| Crystal | Space group | Functional | Remark | net magnetic moment [μB per formula unit] |
|---|---|---|---|---|
| FeIrPt₆ | I4/mmm, #139 | rMS-RPBEl | other calculations of this phase find no net moment | 4.62 |
| Li2MnPtO6 | C2 | DFT-r2SCAN | - | 1.0 |
| Ba₄LaPt₃O₁₂ | C2/m, #12 | DFT-r2SCAN | - | 0.97 |
| Co₃BeSi₄ | R-3m, #166 | DFT-r2SCAN | - | 0.00 |
| Tl₂CuNiCl₆ | P-3m1, #164 | DFT-HSE06 | another spin order may be lower | 3.0 |
| Y₆Pt₇As₅ | P-62m, #189 | DFT-r2SCAN | - | 0.00 |
| CuAgBr₂Cl₂ | C2, #5 | rVV10+SOC | not the ground state | 0.39 |
| CuPtTe₂ | P-3m1, #164 | DFT-r2SCAN | - | 0.00 |
| cubic perovskite SrHfO₃ | - | DFT-r2SCAN | - | 0.00 |
| NpCuSbO | P4/nmm, #129 | MVS | another spin order may be lower | 3.34 |
| Li₃NpV₂S₆ | C2/m, #12 | DFT-r2SCAN | - | 0.00 |
| perovskite KNiF₃ | - | DFT-PBE | not the ground state | 2.0 |
| ScBe₂ | Fd-3m, #227 | DFT-r2SCAN | - | 0.00 |
| Nd₂O₂Se | I4/mmm, #139 | DFT-r2SCAN | 4f moments left out | 0.00 |
| PuIn | P4/mmm, #123 | r2SCAN+SOC | other calculations of this phase find no net moment | 5.55 |
| K₆MgTa₂(PO₄)₆ | P-3, #147 | r2SCAN+rVV10 | - | 0.00 |